We ran DFT-r2SCAN on CrPd₅Cu₂ [Pbam] and found that its μ_0M_s is 0.34 T and its spin polarization at EF is 50 %.
We ran DFT-r2SCAN on Ti₂AuAl [P4/mmm] and found that its μ_0M_s is 0.37 T and its spin polarization at EF is 34 %.
We ran DFT-r2SCAN on NiIr₄Ga₃ [I4/mmm] and found that its μ_0M_s is 0.18 T and its spin polarization at EF is -28 %.
When Na₂TlPuCl₆ [R3] is calculated with r2SCAN+rVV10, the μ_0M_s is 0.21 T.
We ran r2SCAN+U+rVV10 on CsNiSbCl₆ [P312] and found that its μ_0M_s is 0.080 T.
When Y₄Bi₂Sb [I4̄2d] is calculated with r2SCAN+rVV10, the μ_0M_s is 0.16 T and the spin polarization at EF is -1 %.
We ran DFT-r2SCAN on WMn3B4 [Pm] and found that its μ_0M_s is 1.15 T and its spin polarization at EF is 9 %.
We ran DFT-r2SCAN on CaCo₆Ga₆ [Immm] and found that its μ_0M_s is 0.62 T and its spin polarization at EF is -33 %.
When Fe₃Pt₄Ga [Pmmm] is calculated with DFT-r2SCAN, the μ_0M_s is 1.11 T and the spin polarization at EF is -52 %.
When C20H34N2NiO10 [P-1] is calculated with r2SCAN+rVV10, the μ_0M_s is 0.045 T.
We ran DFT-r2SCAN on Rb2MgHg3F12 [R-3m] and found that its μ_0M_s is 0.069 T and its spin polarization at EF is -100 %.
We ran DFT-r2SCAN on CsAg₅F₈ [C2/m] and found that its μ_0M_s is 0.10 T and its spin polarization at EF is -100 %.